DFT results

## Li2B6O9F2 [Cc]
r2SCAN results
optical dielectric constant: 2.26
ionic contribution to the dielectric constant: 2.46
index of refraction: 1.50
optical anisotropy Δn: 0.061
reflectance R (hν < Eg): 0.041
electronic dipole polarizability: 13.8 Å³ per formula unit

## PbCs2Cl6 [Fm-3m]
HSE06 results
optical dielectric constant: 3.07
index of refraction: 1.75
optical anisotropy Δn: 0.000
reflectance R (hν < Eg): 0.075
electronic dipole polarizability: 27.1 Å³ per formula unit

## ThCu2K2S4 [C2/m]
HSE06 results
optical dielectric constant: 4.95
index of refraction: 2.23
optical anisotropy Δn: 0.387
reflectance R (hν < Eg): 0.144
electronic dipole polarizability: 28.3 Å³ per formula unit

## LaKSiSe4 [P2_1]
r²SCAN and r²SCAN+rVV10 results
optical dielectric constant: 5.05
ionic contribution to the dielectric constant: 5.51
index of refraction: 2.25
optical anisotropy Δn: 0.289
reflectance R (hν < Eg): 0.148
electronic dipole polarizability: 27.6 Å³ per formula unit

## CrO2F2 [P2_1/c]
HSE06 results
optical dielectric constant: 2.85
index of refraction: 1.69
optical anisotropy Δn: 0.070
reflectance R (hν < Eg): 0.065
electronic dipole polarizability: 5.56 Å³ per formula unit

## Ba5(BO3)3Br [C2221]
r2SCAN results
optical dielectric constant: 3.16
ionic contribution to the dielectric constant: 8.88
index of refraction: 1.78
optical anisotropy Δn: 0.018
reflectance R (hν < Eg): 0.078
electronic dipole polarizability: 31.5 Å³ per formula unit

## WCu2O4 [P-1]
r2SCAN results
optical dielectric constant: 6.47
ionic contribution to the dielectric constant: 5.21
index of refraction: 2.54
optical anisotropy Δn: 0.205
reflectance R (hν < Eg): 0.190
electronic dipole polarizability: 13.5 Å³ per formula unit

## Sc2O2S [P-3m1]
r2SCAN results
optical dielectric constant: 5.82
lowest optical phonon frequency at Γ: 197 cm-1
highest zone-centre phonon wavenumber with the longitudinal-optical (LO) correction: 627 cm-1

## SnMgN2 [I-42d]
HSE06 results
optical dielectric constant: 5.29
index of refraction: 2.30
optical anisotropy Δn: 0.076
reflectance R (hν < Eg): 0.155
electronic dipole polarizability: 7.84 Å³ per formula unit

## IrSiS [P2_1]
r2SCAN results
optical dielectric constant: 14.1
ionic contribution to the dielectric constant: 4.92
index of refraction: 3.75
optical anisotropy Δn: 0.074
reflectance R (hν < Eg): 0.335
electronic dipole polarizability: 9.21 Å³ per formula unit

## RbBF4 [Pnma]
r2SCAN results
optical dielectric constant: 1.83
ionic contribution to the dielectric constant: 3.06
index of refraction: 1.35
optical anisotropy Δn: 0.003
reflectance R (hν < Eg): 0.023
electronic dipole polarizability: 4.70 Å³ per formula unit
lab value: refractive index = 1.333 (at 589 nm)

## GaP3O9 [P2_1/c]
r2SCAN results
optical dielectric constant: 2.28
ionic contribution to the dielectric constant: 2.35
index of refraction: 1.51
optical anisotropy Δn: 0.014
reflectance R (hν < Eg): 0.041
electronic dipole polarizability: 13.5 Å³ per formula unit

## RhSi3P3 [P2_1]
r2SCAN results
optical dielectric constant: 14.9
ionic contribution to the dielectric constant: 2.61
index of refraction: 3.87
optical anisotropy Δn: 0.096
reflectance R (hν < Eg): 0.347
electronic dipole polarizability: 22.8 Å³ per formula unit

## alpha-Mo3Sm2O12
r2SCAN results
optical dielectric constant: 4.00
ionic contribution to the dielectric constant: 7.47
index of refraction: 2.00
optical anisotropy Δn: 0.051
reflectance R (hν < Eg): 0.111
electronic dipole polarizability: 28.4 Å³ per formula unit

## MoLa2O6 [C2/c]
r2SCAN results
optical dielectric constant: 4.37
ionic contribution to the dielectric constant: 14.6
index of refraction: 2.09
optical anisotropy Δn: 0.072
reflectance R (hν < Eg): 0.124
electronic dipole polarizability: 16.8 Å³ per formula unit

## MoZnN2 [P6_3/mmc]
r2SCAN results
optical dielectric constant: 13.5
ionic contribution to the dielectric constant: 16.7
index of refraction: 3.67
optical anisotropy Δn: 0.885
reflectance R (hν < Eg): 0.327
electronic dipole polarizability: 7.52 Å³ per formula unit

## SrZrO3 [P4/mbm]
HSE06 results
optical dielectric constant: 4.02
index of refraction: 2.00
optical anisotropy Δn: 0.015
reflectance R (hν < Eg): 0.112
electronic dipole polarizability: 8.36 Å³ per formula unit

## Rb2Si2S5 [C2/c]
r²SCAN and r²SCAN+rVV10 results
optical dielectric constant: 3.52
ionic contribution to the dielectric constant: 2.83
index of refraction: 1.88
optical anisotropy Δn: 0.016
reflectance R (hν < Eg): 0.093
electronic dipole polarizability: 26.8 Å³ per formula unit

## Mg3Al2N4 [C2/c]
r2SCAN results
optical dielectric constant: 4.47
ionic contribution to the dielectric constant: 10.7
index of refraction: 2.11
optical anisotropy Δn: 0.059
reflectance R (hν < Eg): 0.128
electronic dipole polarizability: 12.4 Å³ per formula unit

## CoTiP2O8 [P-1]
r²SCAN+U and HSE06 results
optical dielectric constant: 3.39
ionic contribution to the dielectric constant: 6.46
index of refraction: 1.84
optical anisotropy Δn: 0.042
reflectance R (hν < Eg): 0.088
electronic dipole polarizability: 14.8 Å³ per formula unit

## AuLa3GeS7 [P6_3]
r2SCAN results
optical dielectric constant: 6.98
ionic contribution to the dielectric constant: 8.59
index of refraction: 2.64
optical anisotropy Δn: 0.019
reflectance R (hν < Eg): 0.203
electronic dipole polarizability: 44.6 Å³ per formula unit

## V2Mg2O7 [C2/c]
r2SCAN results
optical dielectric constant: 3.36
ionic contribution to the dielectric constant: 3.72
index of refraction: 1.83
optical anisotropy Δn: 0.084
reflectance R (hν < Eg): 0.086
electronic dipole polarizability: 15.4 Å³ per formula unit

## BaV2O2F8 [P-1]
r²SCAN and r²SCAN+rVV10 results
optical dielectric constant: 2.72
ionic contribution to the dielectric constant: 4.89
index of refraction: 1.65
optical anisotropy Δn: 0.045
reflectance R (hν < Eg): 0.060
electronic dipole polarizability: 14.8 Å³ per formula unit

## Sr2MnNbO6 [C2/m]
HSE06 results
optical dielectric constant: 4.70
index of refraction: 2.17
optical anisotropy Δn: 0.136
reflectance R (hν < Eg): 0.136
electronic dipole polarizability: 16.5 Å³ per formula unit

## In2VTe4 [P-3m1]
HSE06 results
optical dielectric constant: 8.00
index of refraction: 2.83
optical anisotropy Δn: 0.057
reflectance R (hν < Eg): 0.228
electronic dipole polarizability: 38.5 Å³ per formula unit

## ScFeSr3O6 [R-3c]
r²SCAN+U and HSE06 results
optical dielectric constant: 3.90
ionic contribution to the dielectric constant: 14.2
index of refraction: 1.98
optical anisotropy Δn: 0.135
reflectance R (hν < Eg): 0.107
electronic dipole polarizability: 17.7 Å³ per formula unit

## WSrBa2O6 [C2/m]
r2SCAN results
optical dielectric constant: 4.10
ionic contribution to the dielectric constant: 20.8
index of refraction: 2.03
optical anisotropy Δn: 0.009
reflectance R (hν < Eg): 0.115
electronic dipole polarizability: 19.2 Å³ per formula unit

## Y3LaN4 [P2/c]
HSE06 results
optical dielectric constant: 8.33
index of refraction: 2.89
optical anisotropy Δn: 0.013
reflectance R (hν < Eg): 0.236
electronic dipole polarizability: 21.2 Å³ per formula unit

## LaBiRu2O7 [Imma]
PBEsol+U results
remark: has imaginary modes
optical dielectric constant: 10.0
index of refraction: 3.16
optical anisotropy Δn: 0.332
reflectance R (hν < Eg): 0.270
electronic dipole polarizability: 25.0 Å³ per formula unit
highest infrared-active longitudinal optical mode frequency: 625 cm-1

## alpha-Bi2O3 [P21/c]
HSE06 results
optical dielectric constant: 5.60
index of refraction: 2.37
optical anisotropy Δn: 0.156
reflectance R (hν < Eg): 0.165
electronic dipole polarizability: 12.1 Å³ per formula unit
lab value: refractive index = 2.45 (monoclinic, at 589 nm, only one index listed)

## AlBiAg2S4 [Pmn2_1]
HSE06 results
optical dielectric constant: 6.43
index of refraction: 2.54
optical anisotropy Δn: 0.360
reflectance R (hν < Eg): 0.189
electronic dipole polarizability: 29.4 Å³ per formula unit

## SmRbSe2 [R-3m]
HSE06 results
optical dielectric constant: 4.88
index of refraction: 2.21
optical anisotropy Δn: 0.257
reflectance R (hν < Eg): 0.142
electronic dipole polarizability: 16.9 Å³ per formula unit